triclinic Ga1 In1 Zn1 [P-1] was studied in PBEsol, where its unit cell volume equals 115.8 Å³, its number of atoms in the cell equals 6 and its volume per atom equals 19.31 Å³.
Mn6TaO12 [R-3] was studied in r2SCAN+U, where its cell volume (hexagonal axes, 114 atoms) equals 1211 Å³ and its volume per atom equals 10.62 Å³.
monoclinic Ag4 Ge1 S1 Se5 Si1 [Cm] was studied in r2SCAN, where its volume of the unit cell equals 585.1 Å³ and its number of formula units Z equals 2.
face-centered cubic Pd was studied in optB88-vdW, where its volume of the unit cell equals 61.24 Å³ and its number of atoms in the cell equals 4.
Within rVV10, cubic RbBH4 [F-43m] is found to have a unit cell volume (24 atoms) of 322.8 Å³.
Within HSE06, trigonal O15 Sb1 Sr5 Ta3 [P3m1] is found to have a conventional cell volume (24 atoms) of 321.1 Å³.
Within BEEF-vdW, orthorhombic Ag2 Ga1 In1 Sr1 [Imm2] is found to have a unit cell volume of 252.2 Å³, a number of formula units Z of 2 and a volume per atom of 25.22 Å³.
orthorhombic Hf1 Mg3 Pd6 Ti2 [Cmmm] was studied in r2SCAN, where its volume of the conventional unit cell (24 atoms) equals 395.6 Å³.
Within PBEsol, rhombohedral Lu1 O3 Y1 [R3c] is found to have a unit cell volume (hexagonal axes) of 414.6 Å³ and a number of formula units Z of 6.
NbWTiO9 [P3m1] was studied in HSE06, where its unit cell volume (12 atoms) equals 175.9 Å³ and its volume per atom equals 14.66 Å³.
Within PBEsol, BaSr3O4 [Pm-3m] is found to have a unit-cell volume of 143.1 Å³ and a number of atoms in the cell of 8.
tetragonal O5 Ta2 [I4<sub>1</sub>/amd] was studied in r2SCAN+rVV10, where its unit cell volume (28 atoms) equals 384.4 Å³.
orthorhombic Ac1 Pb1 Pd2 [Pmma] was studied in r2SCAN+rVV10, where its cell volume (Z = 2) equals 192.2 Å³ and its volume per atom equals 24.03 Å³.
Within PBEsol, orthorhombic Bi1 O6 Pb2 Ta1 [Pmm2] is found to have a unit cell volume of 166.8 Å³ and a number of atoms in the cell of 10.
rhombohedral I1 In1 K1 P1 [R3m] was studied in PBE, where its unit cell volume (hexagonal axes) equals 386.9 Å³ and its number of formula units Z equals 3.
Within PBE, orthorhombic Si4 V1 Zr1 [F222] is found to have a conventional cell volume (Z = 4) of 355.9 Å³ and a volume per atom of 14.83 Å³.
Within HSE06, tetragonal Ni3 Pb1 [I4/mmm] is found to have a cell volume of 105.8 Å³ and a number of formula units Z of 2.
Within r2SCAN+U, trigonal F9 Hg1 Ni2 Rb3 [P-3m1] is found to have a unit cell volume (15 atoms) of 225.3 Å³.
Within LDA, cubic Te2 Zr1 [Pa-3] is found to have a volume of the unit cell (Z = 4) of 347.0 Å³.
Within PBE+D3(BJ), tetragonal Cd1 Cl2 [P-4m2] is found to have a unit cell volume (Z = 1) of 86.10 Å³.
orthorhombic Co1 Sn2 Zr3 [Pnma] was studied in r2SCAN, where its unit cell volume equals 501.8 Å³ and its number of atoms in the cell equals 24.
cubic C2 Co6 Ga1 Mg1 [Fm-3m] was studied in r2SCAN, where its unit cell volume equals 420.8 Å³, its number of atoms in the cell equals 40 and its volume per atom equals 10.52 Å³.
orthorhombic Ga1 In1 Lu2 N4 [Amm2] was studied in LDA, where its cell volume V equals 230.4 Å³ and its number of formula units Z equals 2.
Within r2SCAN, monoclinic S2 Te1 Ti2 [P2<sub>1</sub>/m] is found to have a unit-cell volume of 216.9 Å³, a number of atoms in the cell of 10 and a volume per atom of 21.69 Å³.
Within r2SCAN, monoclinic Fe1 Ge1 Zr2 [P2<sub>1</sub>/m] is found to have a cell volume (8 atoms) of 142.5 Å³ and a volume per atom of 17.81 Å³.
monoclinic Ag2 Al1 Be6 Ga1 O10 [Pm] was studied in r2SCAN, where its volume of the unit cell equals 172.4 Å³ and its number of formula units Z equals 1.
Within r2SCAN, BiInS3 [Pnma] is found to have a unit cell volume (Z = 4) of 490.5 Å³.
Within r2SCAN, hexagonal Cu1 Ga3 Rh2 Sc3 [P-62m] is found to have a volume of the unit cell of 147.3 Å³ and a number of atoms in the cell of 9.
tetragonal Li2 O4 Sr1 Ti1 [I-42m] was studied in r2SCAN, where its volume of the unit cell equals 192.2 Å³, its number of formula units Z equals 2 and its volume per atom equals 12.01 Å³.
monoclinic Ga1 I1 Se1 [C2/m] was studied in vdW-DF3-opt1, where its volume of the conventional unit cell (12 atoms) equals 365.3 Å³.
hexagonal Cd1 Ir1 La1 [P-62m] was studied in PET-OMat-S (machine-learned potential), where its volume of the conventional unit cell (Z = 3) equals 210.7 Å³ and its volume per atom equals 23.42 Å³.
cubic Ca1 F6 Tc1 [Fm-3m] was studied in PET-MAD-S 1.6 (machine-learned potential), where its unit cell volume equals 585.9 Å³ and its number of atoms in the cell equals 32.